Simulation summary

Mn<sub>3</sub>B<sub>4</sub> (Immm); r2SCAN; specific heat capacity at 300 K 0.585 J/g·K; electronic contribution to the heat capacity 1.4 J/(mol K)